Computed values

Q: What does TM give for ScHf$_{2}$Rh$_{3}$ [P4/mmm]?
A: The formation energy per atom is -0.88 eV/atom.

Task: estimate the r²SCAN+rVV10 with HSE06 band edges result for Sn$_{\mathrm{In}}$ in Cu$_{2}$InAlTe$_{4}$ [I$\bar{4}$2m] (under the most favorable growth conditions for the defect).
Answer: defect formation energy at mid-gap 0.63 eV

Q: What does r2SCAN give for Ba$_{4}$Mg(CN$_{2}$)$_{4}$F$_{2}$ [P2$_{1}$/c]?
A: The Fröhlich α (electrons) is 4.86, the stabilisation energy of the electron polaron is 222 meV, the Fröhlich polaron coupling constant for holes is 5.38, the E$_{bind}$ of the hole polaron is 248 meV and the ⟨ħω_LO⟩ is 43 meV.

Q: What does r2SCAN give for Sr$_{2}$Au [Pnnm] (under biaxial strain of +1.2% in the (010) plane)?
A: The D(E) averaged from about 0.2 eV below to about 0.2 eV above E$_{F}$ is 0.593 states/eV per atom, the E(ε) − E(0) is 1.160 meV per atom and the average in-plane stress (tensile positive) is 0.318 GPa.

Q: What does r2SCAN give for CdAlIO$_{6}$ [P$\bar{3}$1c] (for T = 300 K)?
A: The 50% quantile of the κ$_{L}$-weighted phonon frequency distribution is 70 cm⁻¹ and the 90% quantile of the κ$_{L}$-weighted phonon frequency distribution is 225 cm⁻¹.

Task: estimate the r2SCAN result for Cd4Zn2S3Se3 [C2/m].
Answer: volume 20.5 Å3/atom

Task: estimate the r2SCAN result for Sr$_{2}$Au$_{3}$In$_{4}$Bi [P$\bar{4}$m2].
Answer: mean Sr Bader volume 21.3 Å3, mean Au Bader volume 30.9 Å3, mean In Bader volume 24.4 Å3 and mean Bi Bader volume 31.9 Å3

Task: estimate the BEEF-vdW result for Mg$_{4}$PdZn$_{2}$ [R$\bar{3}$m].
Answer: D(E) averaged from about 0.2 eV below to about 0.2 eV above E$_{F}$ 0.325 states/eV per atom

Q: What does r²SCAN (on a learned potential's structures, which DFT didn't relax again where its forces were small, with any size correction from that potential's own relaxations) give for Ga$_{3}$AlO$_{6}$ [Cm]?
A: The diffusion barrier of interstitial copper along the most favourable path is 0.2 eV.

Task: estimate the r2SCAN result for Ni$_{3}$RhGa$_{4}$ [R3].
Answer: ε$_{2}$^inter(0.5 eV) 47, ε$_{2}$^inter(0.75 eV) 34, ε$_{2}$^inter(1 eV) 23, ε$_{2}$^inter(1.25 eV) 21, ε$_{2}$^inter(1.5 eV) 22 and ε$_{2}$^inter(2 eV) 19

Task: estimate the r²SCAN+SOC result for Au$_{2}$B [P6$_{3}$/mmc] (lattice fixed to that of Pt$_{2}$B).
Answer: D(E) averaged from about 0.2 eV below to about 0.2 eV above E$_{F}$ 0.298 states/eV per atom

Q: What does r²SCAN+U give for Ag2MnCl6 [P21/c]?
A: The formation energy per atom is -0.87 eV/atom.

Q: What does r²SCAN with HSE06 band edges give for F$_{\mathrm{O}}$ in monazite-type bismuth phosphate (4e site at (0.41, 0.2, 0.12), most favorable growth conditions for the defect) (remark: further charges may be stable)?
A: The defect formation energy of the +1 charge state for E$_{F}$ at the valence band edge is -2.91 eV and the defect formation energy of the -1 charge state for E$_{F}$ at the valence band edge is 5.65 eV.

Q: What does PBEsol give for CaTiN$_{2}$ [Pmc2$_{1}$]?
A: The net magnetic moment μ is 0.00 μB per atom.

Q: What does HSE06 give for K$_{2}$Ce$_{2}$CoO$_{6}$ [C2/m]?
A: The calculated band-gap energy is 3.50 eV.

Q: What does PBE0 give for SnSi$_{7}$ [P$\bar{4}$m2]?
A: The calculated band-gap energy is 1.59 eV.

Q: What does r2SCAN give for ZrTiCSe [P$\bar{3}$m1]?
A: The magnitude of C$_{Q}$(Ti) is 6.73 MHz, the frequency of the uppermost Ti NQR line is 1.44 MHz, the principal EFG component V$_{zz}$ at the Se site is 6.45 ×10²¹ V/m² and the EFG asymmetry parameter η at the Se site is 0.00.

Q: What does MACE-MPA-0+D3(BJ) (machine-learned potential) give for a sheet of SbS2 [C2/m] (2 layers)?
A: The cleaving energy is 0.56 J m-2.

Task: estimate the r2SCAN result for Sc4CoPdCu2 [R-3m].
Answer: d ln μ/d ln V of the magnetic moment μ 1.93 and bulk modulus (K) 100 GPa

Task: estimate the r²SCAN+rVV10 result for Rb2CeI4Br2 [No. 12].
Answer: mean Rb Bader volume 31.1 Å3, mean Ce Bader volume 19.6 Å3, mean I Bader volume 51.3 Å3 and mean Br Bader volume 40.3 Å3

Q: What does r²SCAN+SOC give for CrPdAl2 [P4/mmm]?
A: The local orbital moment on Pd for spin quantisation along the c axis is 0.012 Bohr magnetons and the Pd orbital moment for magnetization along the a axis is 0.010 Bohr magnetons.

Q: What does r²SCAN+rVV10 give for Na3Ac2USe6 [No. 12]?
A: The density of states effective mass for electrons is 0.54 m₀, the effective density of states for electrons at T = 300 K is 9.9e+18 per cm³, the energy separation to the next conduction band of the same spin is 0.49 eV, the exchange splitting between the conduction band minima of the two spin channels is 0.21 eV, the valence-band hole effective mass is 1.0 m₀ and the m*$_{DOS}$,h is 2.7 m₀.

Task: estimate the r²SCAN+U result for Sr$_{2}$MnTaO$_{6}$ [I4/mmm].
Answer: bulk modulus (K) 161 GPa

Task: estimate the r2SCAN result for CrNb$_{3}$S$_{6}$ [P6$_{3}$22].
Answer: B$_{0}$ 90 GPa